Simulation summary

Crystal  Symmetry  System  Theory  Remark  Result
hexagonal WSi2  P6_222  holes in the valence band  r2SCAN + spin-orbit coupling  The undoped crystal's own electrons and holes change the coefficient by 10 μV/K or more up to 10¹⁹ per cm³ at 300 K, up to 10²⁰ at 600 K and up to 10²⁰ at 900 K, and the second set's often at heavier doping and lower temperature too. Those values, of which some even have their sign reversed, hang on the gap, and on giving electrons and holes the same relaxation time. HSE06 gives these bands a gap of 0.41 eV  Seebeck coefficient (1e+18 cm⁻³ doping, 600 K) -6 uV/K; Seebeck coefficient (1e+19 cm⁻³ doping, 600 K) 38 uV/K; Seebeck coefficient (1e+20 cm⁻³ doping, 600 K) 176 uV/K; Seebeck coefficient (1e+21 cm⁻³ doping, 600 K) 87 uV/K
LaY9Sc2  P4/mmm  -  DFT (r2SCAN)  -  net magnetic moment μ 0.00 μB/atom
orthorhombic ordered Mo0.5W0.5Ge2  Cmmm  under 6 GPa pressure  DFT-PBEsol  -  softest optical mode frequency at q = 0 (negative if unstable) 127.8 1/cm
orthorhombic HfNb5  Cmmm  -  DFT (r2SCAN)  -  ⟨V_Bader⟩(Hf) 17.0 Å3; ⟨V_Bader⟩(Nb) 19.0 Å3
tetragonal SrCoSi  P4/nmm  -  r2SCAN+rVV10  -  formation enthalpy -0.43 eV per atom
Y6PtSe2S3  C2/m  (001) surface, ending in S over Y and Se  DFT (r2SCAN)  -  WF 3.83 eV
hexagonal Ba2PdCuP2  P-6m2  -  DFT (r2SCAN)  -  absorptive part of the interband relative permittivity at 3 eV 7.1; absorptive part of the interband relative permittivity at 5 eV 7.3
hexagonal HfTiCSb  P-6m2  -  DFT (r2SCAN)  -  g(EF) 0.55 per eV per atom